DFT results

| compound | space group | theory | result |
|---|---|---|---|
| K3TaO8 | I-42m | DFT-r2SCAN | volume of the conventional unit cell (Z = 2) 360.7 Å³ |
| ScBiS2 | C2/c, no. 15 | DFT-PBEsol | volume of the conventional unit cell (Z = 4) 382.4 Å³; volume per atom 23.90 Å³ |
| ZrNbSe4 | P2/m | rev-vdW-DF2 | volume of the conventional unit cell (6 atoms) 138.5 Å³ |
| LiBa2SbO | P4/mmm, no. 123 | MACE-MPA-0 (machine-learned potential) | volume of the conventional unit cell (Z = 1) 138.3 Å³; volume per atom 27.67 Å³ |